Calculated properties

| crystal | space group | method | result |
|---|---|---|---|
| monoclinic OsNa₂Rb₂O₆ | C2/m, no. 12 | r2SCAN | cell volume V (Z = 2) 357.9 Å³; volume per atom 16.27 Å³ |
| TaBO4 | I41/amd | r2SCAN | unit-cell volume 212.2 Å³; number of atoms in the cell 24; volume per atom 8.840 Å³ |